Crystal & Space group & Theory & Result \\
\hline
La2CoCu & Amm2 & DFT-r2SCAN & volume 24 Å³ per atom \\
LiBr·H2O & Pmma & r2SCAN+rVV10 & hole density of states mass 3.5 m_e; effective density of valence states at 300 K 1.6e+20 per cm³; distance to the next valence band 0.00 eV \\